Computed values

## interface of In$_{0.5}$Al$_{0.0625}$Ga$_{0.4375}$As with Al$_{0.625}$Ga$_{0.375}$As$_{0.375}$Sb$_{0.625}$, coherently strained to (001)-oriented InP
HSE06 + spin-orbit coupling results
conduction band offset ΔE$_{c}$ (positive if lower in In$_{0.5}$Al$_{0.0625}$Ga$_{0.4375}$As): 0.935 eV
valence band offset ΔE$_{v}$ (positive if lower in Al$_{0.625}$Ga$_{0.375}$As$_{0.375}$Sb$_{0.625}$): -0.292 eV
theoretical bandgap of In$_{0.5}$Al$_{0.0625}$Ga$_{0.4375}$As: 0.742 eV
theoretical bandgap of Al$_{0.625}$Ga$_{0.375}$As$_{0.375}$Sb$_{0.625}$: 1.38 eV

## interface of GaAs$_{1-x}$P$_{x}$ (x = 0.3125) with In$_{0.1875}$Al$_{0.8125}$As$_{0.25}$P$_{0.75}$, coherently strained to (001)-oriented GaAs
HSE06 + spin-orbit coupling results
conduction band offset ΔE$_{c}$ (positive if lower in GaAs$_{0.6875}$P$_{0.3125}$): -0.232 eV
valence band offset ΔE$_{v}$ (positive if lower in In$_{0.1875}$Al$_{0.8125}$As$_{0.25}$P$_{0.75}$): 0.673 eV
theoretical bandgap of GaAs$_{0.6875}$P$_{0.3125}$: 1.55 eV
theoretical bandgap of In$_{0.1875}$Al$_{0.8125}$As$_{0.25}$P$_{0.75}$: 1.99 eV

## interface of Zn$_{0.5625}$Mg$_{0.4375}$S$_{0.6875}$Te$_{0.3125}$ with ZnSe, coherently strained to (110)-oriented GaAs
HSE06 + spin-orbit coupling results
conduction band offset ΔE$_{c}$ (positive if lower in Zn$_{0.5625}$Mg$_{0.4375}$S$_{0.6875}$Te$_{0.3125}$): -0.185 eV
valence band offset ΔE$_{v}$ (positive if lower in ZnSe): 0.151 eV
theoretical bandgap of Zn$_{0.5625}$Mg$_{0.4375}$S$_{0.6875}$Te$_{0.3125}$: 2.351 eV
theoretical bandgap of ZnSe: 2.318 eV

## GaSb/In0.0625Al0.9375As on In0.54Al0.46As(110)
HSE06 + spin-orbit coupling results
conduction band offset ΔE$_{c}$ (positive if lower in GaSb): 0.0786 eV
valence band offset ΔE$_{v}$ (positive if lower in In$_{0.0625}$Al$_{0.9375}$As): 1.30 eV
theoretical bandgap of GaSb: 0.404 eV
theoretical bandgap of In$_{0.0625}$Al$_{0.9375}$As: 1.78 eV

## Ge0.875Sn0.125/Si0.6875Ge0.3125 on Si0.25Ge0.75(001)
HSE06 + spin-orbit coupling results
conduction band offset ΔE$_{c}$ (positive if lower in Ge$_{0.875}$Sn$_{0.125}$): -0.370 eV
valence band offset ΔE$_{v}$ (positive if lower in Si$_{0.6875}$Ge$_{0.3125}$): 0.761 eV
theoretical bandgap of Si$_{0.6875}$Ge$_{0.3125}$: 0.730 eV

## interface of Si$_{1-x}$Ge$_{x}$ (x = 0.53125) with Si, coherently strained to (001)-oriented Si
HSE06 + spin-orbit coupling results
conduction band offset ΔE$_{c}$ (positive if lower in Si$_{0.46875}$Ge$_{0.53125}$): -0.186 eV
valence band offset ΔE$_{v}$ (positive if lower in Si): 0.550 eV
theoretical bandgap of Si$_{0.46875}$Ge$_{0.53125}$: 0.758 eV
theoretical bandgap of Si: 1.123 eV

## In0.125Al0.875As0.5P0.5/Al0.75Ga0.25As0.375P0.625 on GaAs(001)
HSE06 + spin-orbit coupling results
conduction band offset ΔE$_{c}$ (positive if lower in In$_{0.125}$Al$_{0.875}$As$_{0.5}$P$_{0.5}$): -0.025 eV
valence band offset ΔE$_{v}$ (positive if lower in Al$_{0.75}$Ga$_{0.25}$As$_{0.375}$P$_{0.625}$): -0.056 eV
theoretical bandgap of In$_{0.125}$Al$_{0.875}$As$_{0.5}$P$_{0.5}$: 1.953 eV
theoretical bandgap of Al$_{0.75}$Ga$_{0.25}$As$_{0.375}$P$_{0.625}$: 1.872 eV

## β-Ga2O3/β-AlGaO3 on β-AlGaO3(−201)
a dielectric-dependent hybrid + spin-orbit coupling results
conduction band offset ΔE$_{c}$ (positive if lower in β-Ga$_{2}$O$_{3}$): 0.870 eV
theoretical bandgap of β-Ga$_{2}$O$_{3}$: 5.244 eV
theoretical bandgap of β-AlGaO$_{3}$: 6.335 eV